Computed values

r2SCAN meta-GGA gives rosiaite-type PbSb2O6 a unit cell volume (Z = 1) of 132.4 Å³.
r²SCAN+rVV10+SOC gives ZrSn3S7Se (space group P3m1) a unit cell volume (12 atoms) of 280.6 Å³.
r2SCAN meta-GGA predicts that Cd3(AsO4)2 (space group C2) has a volume of the conventional unit cell of 367.9 Å³ and a number of formula units Z of 2.
DFT (PBEsol) gives rock-salt CsCl a conventional cell volume of 328.4 Å³ and a number of formula units Z of 4.